Simulation summary

We ran PBEsol on cubic BaMoO$_3$ and found that its unit cell volume (5 atoms) is 64.45 Å³ and its volume per atom is 12.89 Å³.
When Cu$_2$Pd$_5$ (C2/m) is calculated with EAM (force field), the cell volume (14 atoms) is 196.5 Å³ and the volume per atom is 14.04 Å³.